Simulation summary

O-Y glass (40 at.% Y, balance O), Ta at the Y position; hybrid DFT (HSE06) (remark: this method missed its lab check; a learned potential made the glass; only 2 of 5 sites gave a value); σ of the vertical level E − EV over sites, q = +2 → +1: 0.15 eV; σ of the vertical level E − EV over sites, q = 0 → -1: 0.01 eV